First-principles data

Crystal & Space group & System & Method & Remark & Result & lab value \\
\hline
CuRu3Al2 & P-3m1 & on the lattice of NbRu3Al2 & PBEsol & - & average nearest-neighbor distance ⟨d_NN⟩ 2.598 angstrom; average Cu-site bond length (8 nearest neighbors) 2.619 angstrom & - \\
Zr3CN2 & I4/mmm & - & PBEsol & without LO-TO splitting & highest optical phonon frequency at Γ 556 cm⁻¹ & - \\
KLaSiS4 & P2_1/m & - & r2SCAN & - & density 3.04 g/cc; signed distance to the hull of all other phases (positive above) -47 meV per atom; atomization energy per atom 4.74 eV per atom & KLaSiS4 (monoclinic): density = 3.127 g/cm³ (single crystal, from X-ray cell) \\
Y2SI2 & R-3m & - & r²SCAN+rVV10 & - & V/N 29.6 A^3/atom & - \\